monoclinic Sr$_3$RuO$_6$ (space group P2$_1$/c) / Meep, on r²SCAN / wire-grid extinction ratio at 248 nm: 1.5 dB / wire-grid transmittance at 248 nm: 94 %
tetragonal Fe$_5$Ni$_2$ (space group I4/mmm) / Meep, on r²SCAN / wire-grid extinction ratio at 248 nm: 21.0 dB / wire-grid transmittance at 248 nm: 47 %